Computed values

Crystal	Space group	Theory	Result
Hg₂TlBr	No. 63	r2SCAN+rVV10	bare intraband plasma frequency ħω_p 2.03 eV; smallest principal Drude plasma energy ħω_p 0.91 eV; energy of the lowest-lying plasmon 0.70 eV; spectral width of the transmission window above the plasmon 0.92 eV; solar absorptance of an opaque sample 63 %; luminous transmittance of a 10 nm thick film 27 %
PrRh6Ge4	P-6m2	DFT (r2SCAN)	bare intraband plasma frequency ħω_p 3.15 eV; smallest principal Drude plasma energy ħω_p 2.90 eV; energy of the lowest-lying plasmon 18.38 eV; solar absorptance of an opaque sample 45 %; luminous transmittance of a 10 nm thick film 22 %; width of the energy range where the principal components of Re ε differ in sign 0.00 eV
MnPdAu₂	No. 123	DFT (r2SCAN)	bare intraband plasma frequency ħω_p 5.95 eV; smallest principal Drude plasma energy ħω_p 5.84 eV; negative of the ratio of the real to the imaginary part of the permittivity at 633 nm 0.22; solar absorptance of an opaque sample 39 %; luminous transmittance of a 10 nm thick film 28 %; width of the energy range where the principal components of Re ε differ in sign 0.00 eV
MgPt₆Al₈	No. 148	DFT (r2SCAN)	bare intraband plasma frequency ħω_p 5.16 eV; smallest principal Drude plasma energy ħω_p 4.39 eV; energy of the lowest-lying plasmon 18.50 eV; solar absorptance of an opaque sample 45 %; luminous transmittance of a 10 nm thick film 38 %; width of the energy range where the principal components of Re ε differ in sign 0.00 eV
Ca₃Au₉Sb₂	No. 71	DFT (r2SCAN)	bare intraband plasma frequency ħω_p 3.93 eV; smallest principal Drude plasma energy ħω_p 3.13 eV; energy of the lowest-lying plasmon 11.42 eV; negative of the ratio of the real to the imaginary part of the permittivity at 633 nm 0.51; solar absorptance of an opaque sample 34 %; luminous transmittance of a 10 nm thick film 28 %
Ba₂PtSi	No. 11	DFT (r2SCAN)	bare intraband plasma frequency ħω_p 1.89 eV; smallest principal Drude plasma energy ħω_p 1.10 eV; energy of the lowest-lying plasmon 8.83 eV; solar absorptance of an opaque sample 57 %; luminous transmittance of a 10 nm thick film 39 %; width of the energy range where the principal components of Re ε differ in sign 0.00 eV
Sr₄AlSi₃	No. 25	DFT (r2SCAN)	bare intraband plasma frequency ħω_p 2.12 eV; smallest principal Drude plasma energy ħω_p 0.42 eV; energy of the lowest-lying plasmon 11.85 eV; solar absorptance of an opaque sample 61 %; luminous transmittance of a 10 nm thick film 33 %; width of the energy range where the principal components of Re ε differ in sign 0.21 eV
Sc₆Mg₂ON	No. 225	DFT (r2SCAN)	bare intraband plasma frequency ħω_p 2.17 eV; energy of the lowest-lying plasmon 12.86 eV; solar absorptance of an opaque sample 52 %; luminous transmittance of a 10 nm thick film 29 %; average interband contribution to Im(ε) in the 800–2500 nm range 22